DFT results

PET-OMat-S (machine-learned potential) run on Ag3Ir (Pm-3m) finished: unit cell volume = 66.94 Å³, number of formula units Z = 1
r2SCAN+D4 run on spinel CdFe2O4 (Fd-3m) finished: unit-cell volume (56 atoms) = 655.8 Å³, volume per atom = 11.71 Å³
r2SCAN run on Ti3RuCd2 (P4/mmm) (remark: doubtful) finished: cell volume = 103.7 Å³, number of formula units Z = 1
r2SCAN run on Hf4RhCu3 (Pmmm) finished: unit cell volume = 134.6 Å³, number of atoms in the cell = 8
PBEsol run on Sc2InGaO6 (P-6m2) finished: unit cell volume = 118.9 Å³, number of atoms in the cell = 10
TM run on ScTaGa (P4/nmm) finished: unit cell volume (Z = 2) = 114.4 Å³, volume per atom = 19.07 Å³
r2SCAN+SOC run on Ag2TiN2 (P-3m1) finished: volume of the conventional unit cell = 62.32 Å³, number of atoms in the cell = 5
PBEsol run on RuIn3 (P4_2/mnm) finished: unit-cell volume (16 atoms) = 353.2 Å³